## tetragonal Ni$_{2}$ScP$_{2}$ (space group I4/mmm), (100) facet, 5.6 Å film
PBEsol+DMFT results
Sommerfeld constant: 7.380 mJ/(mol K²)